When MnRhSe4 (space group No. 10) is calculated with r²SCAN+rVV10, the distance to the convex hull is 52 meV atom⁻¹, the cohesive energy per atom is 3.91 eV per atom, the DOS at EF is 0.42 per eV per atom, the unrenormalised electronic heat capacity coefficient is 5.94 mJ/(mol K²) and the D_calc is 6.58 g/cm^3.